Simulation summary

KCaSb [P4/nmm]
functional: GGA-PBE
unit cell volume: 237.5 Å³
number of atoms in the cell: 6
volume per atom: 39.58 Å³

Sn₂AuAg₃ [P3̄m1]
functional: AM05
cell volume: 115.9 Å³
number of formula units Z: 1